Task: estimate the r2SCAN result for TlBiO3 (R-3).
Answer: unit-cell volume (hexagonal axes, 30 atoms) 579.0 Å³

Q: What does r2SCAN+rVV10 give for AlGaCdTe4 (I-4, tetragonal)?
A: The unit-cell volume (Z = 2) is 448.7 Å³.

Task: estimate the r2SCAN result for Sr2Pt4Sn3Ge (P-4m2).
Answer: unit-cell volume 224.3 Å³ and number of formula units Z 1

Q: What does r2SCAN+U give for K2Fe2NpO6 (Cm)?
A: The unit-cell volume (Z = 2) is 330.4 Å³ and the volume per atom is 15.02 Å³.

Q: What does r2SCAN+rVV10 give for In8BiAs7 (F-43m)?
A: The unit-cell volume is 1872 Å³ and the number of atoms in the cell is 64.

Task: estimate the PBEsol result for zinc-blende CdSe (F-43m).
Answer: unit-cell volume 225.8 Å³ and number of atoms in the cell 8

Task: estimate the LDA result for Pb2SnBr6 (R-3m).
Answer: unit-cell volume (hexagonal axes) 870.4 Å³ and number of formula units Z 3

Task: estimate the PBE+D3 result for CsCl-type TlCl (remark: D3 may have made this false).
Answer: unit-cell volume 60.12 Å³ and number of formula units Z 1